Simulation summary

TaMo2Cr in No. 99 | r2SCAN | unit cell volume 60.76 Å³ | number of formula units Z 1 | volume per atom 15.19 Å³
Al4NAs2Sb in No. 25 | PBEsol | volume of the conventional unit cell 160.6 Å³ | number of atoms in the cell 8
Li2Fe5F12 in C2/m | PBE | unit-cell volume 450.3 Å³ | number of formula units Z 2
TaNi12In2Te2 in I4mm | r2SCAN | conventional cell volume 467.2 Å³ | number of formula units Z 2 | volume per atom 13.74 Å³
Cu2CrSe4 in P-42m | rev-vdW-DF2 | unit cell volume (Z = 1) 156.5 Å³
elpasolite cesium sodium indium chloride | HSEsol | unit cell volume 1153 Å³ | number of formula units Z 4 | volume per atom 28.82 Å³
Tb5YN4 in P-3m1 | r2SCAN | unit cell volume (Z = 1) 185.1 Å³ | volume per atom 18.51 Å³
Ir2PtAl3 in No. 65 | r²SCAN+rVV10 | unit cell volume (12 atoms) 164.1 Å³ | volume per atom 13.68 Å³
InSc3Al2N6 in P3m1 | SevenNet-0 (machine-learned potential) | unit cell volume 162.0 Å³ | number of atoms in the cell 12
ordered Ca0.5Ba0.5Se in No. 166 | r2SCAN | unit cell volume (hexagonal axes, 12 atoms) 374.5 Å³
TiO2 in P63/mmc | PBEsol | unit-cell volume (12 atoms) 290.4 Å³ | volume per atom 24.20 Å³
Pb3Bi2Se6 in No. 166 | vdW-DF-cx | volume of the conventional unit cell (hexagonal axes, Z = 3) 940.2 Å³
Ag2HgSnS4 in No. 112 | r²SCAN+rVV10 | volume of the conventional unit cell 389.4 Å³ | number of atoms in the cell 16
AsSe2 in R-3m | HSE06+D3(BJ) | unit cell volume (hexagonal axes, Z = 6) 389.7 Å³
SnO2 in I-4 | PBEsol | conventional cell volume 572.7 Å³ | number of atoms in the cell 24
Zn2SeTe in P-6m2 | PBE | conventional cell volume 87.55 Å³ | number of formula units Z 1
IrPb2 in No. 225 | PBEsol | cell volume 286.6 Å³ | number of formula units Z 4 | volume per atom 23.88 Å³
IrPt3 in Pmmm | vdW-DF-C09 | cell volume V (Z = 1) 59.40 Å³ | volume per atom 14.85 Å³
ordered Mg0.5Cd0.25Zn0.25Se in No. 8 | MACE-MPA-0 (machine-learned potential) | volume of the unit cell (16 atoms) 433.1 Å³ | volume per atom 27.07 Å³
ordered Zr2CS0.5Se0.5 in No. 187 | HSE06 | volume of the unit cell (8 atoms) 125.9 Å³
Sr12Ca3Mg in No. 123 | r2SCAN | unit cell volume 821.6 Å³ | number of atoms in the cell 16
CaZn in No. 221 | HSE06 | cell volume V 51.26 Å³ | number of atoms in the cell 2
Y10PdCd3 in No. 194 | r2SCAN | unit cell volume 807.0 Å³ | number of atoms in the cell 28
fcc lithium | LDA | unit cell volume (4 atoms) 76.78 Å³ | volume per atom 19.19 Å³
ZnInAsTe in No. 160 | PBEsol | unit cell volume (hexagonal axes) 337.4 Å³ | number of formula units Z 3
Heusler Ru2HfSn in Fm-3m | r2SCAN | unit cell volume 262.6 Å³ | number of formula units Z 4
TiPd2Cu4 in C2/m | PET-MAD-S 1.6 (machine-learned potential) | volume of the conventional unit cell (Z = 2) 183.8 Å³
Ru2GeSi in P4/mmm | PBE | volume of the conventional unit cell (4 atoms) 53.67 Å³
Hf6Ni14Si9 in No. 225 | r2SCAN | cell volume 1479 Å³ | number of formula units Z 4
rock-salt tantalum carbide | B3LYP | unit cell volume (8 atoms) 90.48 Å³
La2MnZn4Pb in Cmcm | PBE | volume of the unit cell (32 atoms) 719.4 Å³ | volume per atom 22.48 Å³
Mg3Cd5C4 in No. 215 | PBEsol | cell volume V 178.8 Å³ | number of formula units Z 1 | volume per atom 14.90 Å³